Simulation summary

Nb₇Co₆ mu phase, -1.5% isotropic strain within the (0001) plane by PET-OMat-S (machine-learned potential) → energy relative to the unstrained cell 6.247 meV/atom, mean in-plane stress, positive in tension -4.812 GPa
TiMoH (titanium molybdenum hydride) in Cm, -2.4% isotropic strain within the (100) plane by MACE-MPA-0 (machine-learned potential) → energy relative to the unstrained cell 13.13 meV/atom, mean in-plane stress, positive in tension -7.449 GPa